Computed values

WNpRbO$_6$ [Imma] by r2SCAN+U → E above hull 70 meV per atom, ρ$_{calc}$ 6.42 g cm⁻³
Fe3B7O13F [R3c] by r2SCAN+U → E above hull 0.0 meV per atom, ρ$_{calc}$ 3.48 g cm⁻³
Bi3InTa4O16 [P1] by r2SCAN → E above hull 29 meV per atom, crystal binding energy relative to isolated atoms 6.05 eV per atom, ρ$_{calc}$ 9.06 g cm⁻³, formation energy per atom including spin-orbit coupling -2.382 eV per atom
NpCaLi$_2$F$_8$ [C2] by r2SCAN+U → E above hull 0.0 meV per atom, ρ$_{calc}$ 4.97 g cm⁻³
zinc cyanamide [R$\bar{3}$m] by r2SCAN → E above hull 52 meV per atom, crystal binding energy relative to isolated atoms 4.76 eV per atom, ρ$_{calc}$ 4.13 g cm⁻³
MgFeBr4 [C2/m] by r2SCAN+U+rVV10 → E above hull 1 meV per atom, ρ$_{calc}$ 4.25 g cm⁻³
C$_6$H$_8$MnO$_4$ [C2/c] by r2SCAN+rVV10 → E above hull 103 meV per atom, crystal binding energy relative to isolated atoms 4.85 eV per atom, ρ$_{calc}$ 1.85 g cm⁻³
AmPaBa$_2$O$_6$ [R$\bar{3}$m] by r2SCAN → E above hull 29 meV per atom, crystal binding energy relative to isolated atoms 6.37 eV per atom, ρ$_{calc}$ 7.85 g cm⁻³, formation energy per atom including spin-orbit coupling -3.423 eV per atom
RhAuS$_2$ [P2/c] by r2SCAN → E above hull 59 meV per atom, crystal binding energy relative to isolated atoms 4.14 eV per atom, ρ$_{calc}$ 8.17 g cm⁻³, formation energy per atom including spin-orbit coupling -0.438 eV per atom
Eu2Re6S11 [R-3c] by r2SCAN → E above hull 0.0 meV per atom, crystal binding energy relative to isolated atoms 5.32 eV per atom, ρ$_{calc}$ 7.87 g cm⁻³, formation energy per atom including spin-orbit coupling -0.973 eV per atom
NpCsTe$_2$ [P6$_3$/mmc] by r2SCAN+rVV10 → E above hull 0.0 meV per atom, crystal binding energy relative to isolated atoms 4.12 eV per atom, ρ$_{calc}$ 6.34 g cm⁻³, formation energy per atom including spin-orbit coupling -1.344 eV per atom
Cd$_2$At$_3$Br [Pmm2] by r2SCAN+rVV10 → E above hull 47 meV per atom, ρ$_{calc}$ 6.37 g cm⁻³, formation energy per atom including spin-orbit coupling -0.529 eV per atom